HfLa<sub>4</sub>N<sub>5</sub> (space group I4) by r2SCAN meta-GGA → real permittivity ε′ at 633 nm 6.3, imaginary permittivity ε″ at 633 nm 2.4
SrAu2 (space group I41/amd) by r2SCAN meta-GGA → ε″ (interband, 0.5 eV) 15, ε″ (interband, 0.75 eV) 28, ε″ (interband, 1 eV) 23, ε″ (interband, 1.25 eV) 18, ε″ (interband, 1.5 eV) 12, ε″ (interband, 2 eV) 12
VCa<sub>2</sub>O<sub>4</sub>Cl (space group Pbcm), Ca antisite on the vanadium site, at the chemical potential limit most favorable to the defect by r²SCAN with HSE06 band edges → formation energy with the Fermi level at midgap 5.49 eV
RuNbO5 (space group P-1) by HSE06+D3 → formation energy from the elements -1.72 eV atom⁻¹
PrBO3 (space group Pnma), Cl on O's site, site 4c at 0.1 0.25 0.57, in the growth that favours it most by r²SCAN with HSE06 band edges → formation energy with the Fermi level at midgap 1.78 eV
InTi electrode on a-ZrO<sub>2</sub> by r²SCAN with HSE06 band edges (remark: a learned potential made the glass; doubtful) → Schottky barrier Φ<sub>p</sub> 4.15 eV
V<sub>2</sub>NbO<sub>6</sub> (space group P1) by GW (G0W0 from r²SCAN) → computed smallest direct band-gap energy E<sub>g</sub>,dir 1.31 eV, computed band gap including spin-orbit coupling 1.29 eV, quasiparticle weight at the valence band maximum 0.64, quasiparticle residue at the bottom of the conduction band 0.65
Ag<sub>2</sub>RbCs<sub>2</sub>F<sub>7</sub> (space group I4/mmm) by r2SCAN meta-GGA → 4d-projected local density of states at the Fermi level per eV per silver atom 0.71, 2p-projected local density of states at the Fermi level per eV per fluorine atom 0.15
ZnCu<sub>3</sub>Ca<sub>2</sub> (space group Fmmm) by r2SCAN meta-GGA → mean Bader basin volume V<sub>Bader</sub> of Ca 14.4 Å³, mean Bader basin volume V<sub>Bader</sub> of Cu 22.8 Å³, mean Bader basin volume V<sub>Bader</sub> of Zn 22.9 Å³
amorphous La<sub>0.1818</sub>Hf<sub>0.1818</sub>O<sub>0.6364</sub>, Ce replacing Hf, avg. over sites by HSE06 hybrid DFT (remark: this method failed its lab check; a learned potential made the glass) → (0/+1) defect level above the top of the valence band 0.80 eV, (0/+1) defect level below the bottom of the conduction band 4.54 eV, (−1/0) defect level above the top of the valence band 3.24 eV, (−1/0) defect level below the bottom of the conduction band 2.09 eV
MgLiLa<sub>3</sub>Sr (space group I4/mmm) by r2SCAN meta-GGA → D<sub>calc</sub> 4.102 g/cm^3, average nearest-neighbor distance 3.495 Å, cell length a 5.615 Å, unit-cell edge length c 27.51 Å, average distance between Mg and its 13 nearest neighbours 3.616 Å, average distance between Li and its 13 nearest neighbours 3.616 Å
WPd2Pt3 (space group Cmmm) by r2SCAN meta-GGA → reflectivity for light of wavelength 450 nm 66 %, reflectivity for light of wavelength 550 nm 68 %, reflectivity for light of wavelength 633 nm 65 %, reflectivity for light of wavelength 650 nm 64 %
Sn<sub>2</sub>Hg<sub>3</sub>Fr<sub>2</sub>S<sub>8</sub> (space group P-1) by r²SCAN+rVV10 → V<sub>zz</sub> at the Fr nucleus -5.71 ×10²¹ V/m², francium electric field gradient (EFG) asymmetry parameter 0.55, V<sub>zz</sub> at the Sn nucleus 5.05 ×10²¹ V/m², tin electric field gradient (EFG) asymmetry parameter 0.84
PbCuC<sub>2</sub>O<sub>6</sub> (space group P-1) by HSE06 hybrid DFT → computed band-gap energy 3.50 eV
3C-Ag (110)/cubic ZnTe (110) stack, lattice match 2 by r²SCAN+rVV10 (remark: this method failed a lab check: work of separation) → ideal work of separation 0.817 J/m²
Hg<sub>3</sub>Bi<sub>2</sub>S<sub>2</sub>Cl<sub>8</sub> (space group C2/m) by r²SCAN+rVV10 → minimum mercury–sulfur bond distance d<sub>min</sub> 2.39 Å, minimum bismuth–chlorine bond distance d<sub>min</sub> 2.61 Å
BeSe (space group P4<sub>2</sub>/mnm), calculated at 600 K by r2SCAN meta-GGA → cutoff frequency for 50% of the phonon heat transport 91 cm⁻¹, cutoff frequency for 90% of the phonon heat transport 162 cm⁻¹
arsenopyrite-type RuSbTe by HSE06 hybrid DFT → computed smallest direct band-gap energy E<sub>g</sub>,dir 1.27 eV, computed band gap including spin-orbit coupling 1.06 eV [experiment: band gap 0.5 eV]
InAuLa (space group Imm2) by r2SCAN meta-GGA → elastic tensor component C<sub>44</sub> 30.5 GPa, elastic tensor component C<sub>55</sub> 36.5 GPa, elastic tensor component C<sub>66</sub> 25.7 GPa
BeB<sub>2</sub>O<sub>4</sub> (space group R-3) by r2SCAN meta-GGA → D<sub>calc</sub> 3.16 g/cm^3, energy relative to competing phases -14 meV atom⁻¹, cohesion energy 6.60 eV atom⁻¹
ordered Y<sub>3</sub>IrTe<sub>1.5</sub>Se<sub>0.5</sub> (space group C2/m) by r²SCAN+rVV10 → ε″ (interband, 3 eV) 12, ε″ (interband, 5 eV) 11
Ga<sub>5</sub>Co<sub>2</sub>Zr (space group I4/mmm) by r2SCAN meta-GGA → elastic tensor component C<sub>11</sub> 221 GPa, elastic tensor component C<sub>12</sub> 51.5 GPa, elastic tensor component C<sub>13</sub> 93.4 GPa, elastic tensor component C<sub>33</sub> 210 GPa, elastic tensor component C<sub>44</sub> 84.0 GPa, elastic tensor component C<sub>66</sub> 84.2 GPa
Y<sub>2</sub>O<sub>6</sub>S (space group C2/c) by r2SCAN meta-GGA → energy above the convex hull 0.0 meV atom⁻¹, cohesion energy 6.09 eV atom⁻¹, D<sub>calc</sub> 4.79 g/cm^3
ordered Hg<sub>0.5</sub>Zn<sub>0.5</sub>Te (space group C222), neutral missing Te atom (site 2 of 2), relative to the pure elements, supercell of 24 atoms by r²SCAN+D4 (remark: doubtful: it includes the strain energy of another functional's geometry) → defect formation enthalpy ΔH<sub>f</sub> 2.12 eV